Simulation summary

Crystal, Space group, Theory, Remark, Result
BeCoFeV, "R-3m, no. 166", PBEsol, -, magnetic moment 0.00 μB per formula unit
Ba3PbTe4, "Pmmm, no. 47", r2SCAN+rVV10, -, net magnetic moment 0.00 μB/formula unit
MoSe6TaV2, "R3, no. 146", revTPSS, doubtful; another spin order may be lower, magnetic moment per formula unit 2.96 μB
FeGe2Pt, "P21, no. 4", HSE03, -, net magnetic moment per formula unit 0.00 μB